Simulation summary

crystal & symmetry & system & method & remark & electronic heat capacity coefficient γ [mJ/(mol K²)] & experiment \\
\hline
YFeI & P-3m1 & - & PBEsol+DMFT & - & 14.994 & - \\
Hf2 Rh1 & I4/mmm & - & PBEsol+DMFT & - & 5.286 & Hf2 Rh1 (Ti2Ni type, Fd-3m): Sommerfeld coefficient 8.16 mJ/(mol K²) (as-cast, low-temperature specific heat) \\
Al1 Ti2 & I4/mcm & - & PBEsol+DMFT & - & 10.086 & - \\
Co2 Se3 Ti1 & P21/m & two-dimensional crystal, 1 layer & PBEsol+DMFT & - & 68.04 & - \\
Co5 Ir5 W2 & Pmma & 2 + 2 superlattice & PBEsol+DMFT & - & 47.27 & - \\
Co4 Cr1 Fe1 & P-1 & - & PBEsol+DMFT & - & 27.624 & - \\
Ta7 Ti1 & P4/mmm & on the lattice of TiMo7 & PBEsol+DMFT & - & 27.288 & - \\
Zr2FeGaC & P4/mmm & - & PBEsol+DMFT & not the ground state & 22.905 & - \\
L12 TiIr3 & Pm-3m & - & PBEsol+DMFT & - & 6.224 & - \\
C1 Fe1 Mg1 Ni2 & P4/mmm & - & PBEsol+DMFT & - & 9.480 & - \\
FeRu3Al4 & P4/mmm & on the lattice of FeNi3Al4 & PBEsol+DMFT & - & 24.912 & - \\
Fe1 Mo3 & Pm-3n & - & PBEsol+DMFT & - & 35.400 & - \\